Task: estimate the phonons alone in r2SCAN, at 300 K result for trigonal Ca2Na2N (P-3m1, #164) (spin-orbit: if heavy).
Answer: phonon-limited resistivity at 300 K in r2SCAN, with any correction for spin-orbit coupling 6.49 μΩ cm and mean free path of electrons at 300 K in r2SCAN, with any correction for spin-orbit coupling 32.8 nm

Task: estimate the r2SCAN meta-GGA result for orthorhombic ZnEuGeS4 (Fddd, #70).
Answer: mean Bader basin volume (Eu) 20.5 Å³, mean Bader basin volume (Zn) 12.9 Å³, mean Bader basin volume (Ge) 12.9 Å³ and mean Bader basin volume (S) 28.1 Å³

Task: estimate the r2SCAN meta-GGA result for Tm2Cu2In (P4/mbm).
Answer: plasma energy (a) 3.3 eV and plasma energy (c) 5.4 eV

Q: What does HSE06 + spin-orbit coupling give for free carriers (electrons) in monoclinic Sc2Sr2O5 (C2/m, #12)?
A: The Seebeck coefficient at 600 K (doping 1e+18 per cm³) is -648 μV/K, the Seebeck coefficient at 600 K (doping 1e+19 per cm³) is -450 μV/K, the Seebeck coefficient at 600 K (doping 1e+20 per cm³) is -257 μV/K and the Seebeck coefficient at 600 K (doping 1e+21 per cm³) is -94 μV/K.

Task: estimate the r2SCAN+U result for rhombohedral TiNiCa2O6 (R-3, #148).
Answer: field gradient Vzz (Ca) 2.22 ×10²¹ V/m², field gradient's asymmetry (Ca) 0.00, quadrupole coupling size (Ca) 2.19 MHz, highest NQR line (Ca) 0.470 MHz, field gradient Vzz (Ni) -0.52 ×10²¹ V/m² and field gradient's asymmetry (Ni) 0.00

Task: estimate the PET-OMAD-S (machine-learned potential) result for orthorhombic Ga4IrPdLa2 (Amm2, #38) (remark: doubtful: it relaxed to a cell whose proportions differ from the given one's by over 8%).
Answer: lowest optical phonon at the zone centre (negative if imaginary) -140.7 cm⁻¹

Q: What does r2SCAN + spin-orbit coupling give for hole carriers in tetragonal Bi2Sr4O (I4/mmm, #139) (remark: The undoped crystal's own electrons and holes change the coefficient by 10 μV/K or more up to 10¹⁸ per cm³ at 900 K, and the second set's often at heavier doping and lower temperature too. Those values hang on the gap, and on giving electrons and holes the same relaxation time. r2SCAN usually makes a gap too narrow. HSE06 gives these bands a gap of 0.86 eV)?
A: The Seebeck coefficient at 600 K (doping 1e+18 per cm³) is 507 μV/K, the Seebeck coefficient at 600 K (doping 1e+19 per cm³) is 314 μV/K, the Seebeck coefficient at 600 K (doping 1e+20 per cm³) is 143 μV/K and the Seebeck coefficient at 600 K (doping 1e+21 per cm³) is 31 μV/K.

Task: estimate the r2SCAN meta-GGA result for trigonal CdMgS2 (P3m1, #156).
Answer: electron Frohlich coupling 0.754, electron polaron binding 32 meV, electron polaron mass 0.26 m_e, hole Frohlich coupling 1.67, hole polaron binding 73 meV and hole polaron mass 1.8 m_e

Task: estimate the GGA-PBEsol result for Mg3Al2S6 (R3).
Answer: elastic constant C13 27.54 GPa, elastic constant C33 74.35 GPa, elastic constant C44 16.85 GPa, Poisson's ratio (Hill average) 0.306, longitudinal speed of sound in a polycrystal 5.471 km/s and transverse speed of sound in a polycrystal 2.892 km/s

Task: estimate the HSE06 hybrid DFT result for Tl2HSBr (P21/m).
Answer: volume 29.2 Å³ per atom

Task: estimate the r2SCAN+rVV10 result for monoclinic MgLi2SiTe2Se2 (C2, #5).
Answer: volume 26.3 Å³ per atom

Q: What does HSE06 hybrid DFT give for orthorhombic TiLa3Se6 (Cmc21, #36)?
A: The sizes of the largest moments within atomic spheres (Ti) is 0.81 μB.

Task: estimate the r2SCAN meta-GGA result for orthorhombic Ni3ZrSc2 (Cmmm, #65).
Answer: elastic constant (C11) 188 GPa, elastic constant (C12) 97.6 GPa, elastic constant (C13) 94.9 GPa, elastic constant (C22) 165 GPa, elastic constant (C23) 86.6 GPa and elastic constant (C33) 185 GPa

Task: estimate the r2SCAN+rVV10 shifted to the HSE06 gap result for orthorhombic TcF6 (technetium(VI) fluoride) (Pnma, #62).
Answer: calculated onset above band gap 0.05 eV, onset of direct absorption at 10 per μm 1.95 eV, direct absorption at 589 nm 26 per μm and efficiency of an ideal solar cell 0.5 μm thick by direct absorption 14.3 %

Q: What does r2SCAN meta-GGA give for monoclinic Au8Ag2Mg (C2/m, #12)?
A: The mean interband ε2 from 800 to 2500 nm is 41.

Q: What does r2SCAN meta-GGA give for B1 lutetium monoselenide?
A: The plasma frequency is 6.89 eV, the rms Fermi velocity is 9.24 ×10⁵ m/s and the resistivity times mean free path is 10.1 ×10⁻¹⁶ Ω m².

Q: What does r2SCAN+D3(BJ)-ATM give for monoclinic Lu2Ac2Te5S (Cm, #8)?
A: The volume is 32.5 Å³ per atom.

Task: estimate the r2SCAN meta-GGA result for hexagonal SnTiCu2 (P63/mmc, #194).
Answer: wavelength (dip in reflectance) 390 nm and reflectance (dip in reflectance) 45 %

Task: estimate the PBEsol + spin-orbit coupling result for rhombohedral Ir3VY2 (R-3m, #166).
Answer: plasma energy (a) 3.7 eV and plasma energy (c) 4.7 eV

Q: What does r2SCAN meta-GGA give for monoclinic CaAg2Se2O6 (C2/m, #12)?
A: The volume is 14.4 Å³ per atom.

Q: What does G₀W₀@r2SCAN give for cubic PtSi2 (Fm-3m, #225)?
A: The lifetime of electrons at 2 eV by G0W0 is 10.4 fs, the inelastic mean free path of electrons at 2 eV by G0W0 is 7.5 nm, the inelastic mean free path of electrons at 5 eV by G0W0 is 2.8 nm, the lifetime of holes at 2 eV by G0W0 is 14.3 fs and the inelastic mean free path of holes at 2 eV by G0W0 is 12.4 nm.

Q: What does HSE06 hybrid DFT give for orthorhombic Zn3Cs2SiAs4 (C222, #21)?
A: The calculated least direct gap is 0.79 eV and the calculated band gap with spin-orbit coupling is 0.71 eV.

Task: estimate the r2SCAN+rVV10 result for orthorhombic SrGeSe2 (Pmc21, #26).
Answer: volume 25.8 Å³ per atom

Q: What does r2SCAN + spin-orbit coupling give for holes in Sr8P5F (I-4)?
A: The Seebeck coefficient at 600 K (doping 1e+18 per cm³) is 643 μV/K, the Seebeck coefficient at 600 K (doping 1e+19 per cm³) is 445 μV/K, the Seebeck coefficient at 600 K (doping 1e+20 per cm³) is 252 μV/K and the Seebeck coefficient at 600 K (doping 1e+21 per cm³) is 84 μV/K.